* BaRe$_{2}$O$_{8}$·H$_{2}$O(0 0 1) surface in #2, 2 H termination above 2 O, from the bulk band edges: DFT-r2SCAN surface electron affinity (EA) 2.87 eV
* Lu2ZrO5 in Cmcm, (010) surface, 10.9 Å film: HISS+SOC surface electron affinity (EA) 2.98 eV